Calculated properties

## monoclinic Sr$_{4}$Pb$_{3}$Cu$_{2}$S$_{8}$ [C2/m]
DFT-r2SCAN results
magnetic moment: 0.00 μB per formula unit

## cubic TaMnRuIr [F-43m]
DFT-r2SCAN results
magnetic moment: 4.89 μB per formula unit